First-principles data

Er2NiAs2 (P6_3/mmc) / PBE / cell volume (Z = 2): 202.7 Å³ / volume per atom: 20.27 Å³
HfNi4Ag (F-43m) / r²SCAN / volume of the conventional unit cell: 307.9 Å³ / number of atoms in the cell: 24
HfSiC2 (P63mc) / PET-MAD-S 1.6 (machine-learned potential) / unit cell volume (Z = 2): 104.9 Å³ / volume per atom: 13.12 Å³
Mg2Ga (P-62c) / SevenNet-0 (machine-learned potential) / unit-cell volume (Z = 6): 370.7 Å³
Cd2SSe (Cm) / PET-MAD-S 1.6 (machine-learned potential) / cell volume: 648.7 Å³ / number of formula units Z: 6
Na2HgBi (Cmcm) / PBEsol / unit cell volume (Z = 4): 446.4 Å³ / volume per atom: 27.90 Å³
Gd3YV4O16 (C222) / r²SCAN / unit cell volume (48 atoms): 654.7 Å³ / volume per atom: 13.64 Å³
Ca5Au2Pb4 (Pbam) / r²SCAN / unit cell volume (22 atoms): 600.8 Å³ / volume per atom: 27.31 Å³
W3MoSe6Te2 (Pm) / PET-OMat-S+D3(BJ) (machine-learned potential) / conventional cell volume: 254.8 Å³ / number of atoms in the cell: 12
BiNbO4 (I-4m2) / r²SCAN / cell volume (12 atoms): 189.0 Å³
Cs2MgH4 (I4/mmm) / HSE06 / conventional cell volume: 276.6 Å³ / number of atoms in the cell: 14
YNiGe3 (Cmmm) / r²SCAN / volume of the conventional unit cell (20 atoms): 357.2 Å³ / volume per atom: 17.86 Å³
CuPbF6 (R-3) / PBEsol / cell volume (hexagonal axes): 345.8 Å³ / number of atoms in the cell: 24
Ag2SeS (Cm) / LDA (remark: doubtful: it relaxed to a cell whose proportions differ from the given one's by over 8%) / unit cell volume: 145.6 Å³ / number of atoms in the cell: 8
sphalerite ZnTe / r²SCAN / unit cell volume (Z = 4): 228.6 Å³
Ba2HfTe2Se2 (Pbam) / r2SCAN+rVV10 / volume of the conventional unit cell (Z = 2): 475.2 Å³ / volume per atom: 33.94 Å³
RbYMnWO6 (P2_1) / r2SCAN+U / volume of the conventional unit cell: 283.2 Å³ / number of atoms in the cell: 20 / volume per atom: 14.16 Å³
Pd2Ni6N (Fm-3m) / PBEsol / unit cell volume (Z = 4): 390.6 Å³ / volume per atom: 10.85 Å³
delafossite PtCoO2 / SevenNet-l3i5 (machine-learned potential) / conventional cell volume (hexagonal axes): 126.7 Å³ / number of formula units Z: 3
Cu4Mg2SiGeSe3S5 (Cm) / PET-OMAD-S+D3(BJ) (machine-learned potential) / volume of the unit cell: 609.9 Å³ / number of atoms in the cell: 32
VRuOsGa (F-43m) / r²SCAN / unit cell volume: 215.5 Å³ / number of atoms in the cell: 16
Ag2CdSiTe4 (I-42m) / HSE06 / unit cell volume: 507.0 Å³ / number of atoms in the cell: 16 / volume per atom: 31.69 Å³
VTaO4 (P-4m2) / rev-vdW-DF2 / cell volume (Z = 1): 60.06 Å³
Ge2SiN4 (Pm) / PBE / unit cell volume: 168.8 Å³ / number of atoms in the cell: 14 / volume per atom: 12.06 Å³
ZrTi2GeO8 (Cm) / rigid-ion Morse (force field) / conventional cell volume: 285.9 Å³ / number of formula units Z: 2
K3Tl(TeO3)2 (P-3) / HSE06 / unit cell volume: 254.2 Å³ / number of atoms in the cell: 12
Cd4Hg2Se2TeS3 (C2) / SevenNet-0+D3(BJ) (machine-learned potential) / unit cell volume: 674.0 Å³ / number of atoms in the cell: 24 / volume per atom: 28.08 Å³
Hf2InN (P6_3/mmc) / r²SCAN / cell volume V: 133.9 Å³ / number of atoms in the cell: 8
Na2ZnGeO4 (Pc) / PBE / unit-cell volume (Z = 2): 221.6 Å³
WCo4Ir4 (Cm) / PBEsol / unit cell volume: 225.4 Å³ / number of formula units Z: 2 / volume per atom: 12.52 Å³
Ge3Sn (P-3m1) / PET-MAD-S 1.6 (machine-learned potential) / unit cell volume: 208.9 Å³ / number of atoms in the cell: 8
Ca3Au3SbPAs (P-6) / PBEsol / conventional cell volume (Z = 1): 188.3 Å³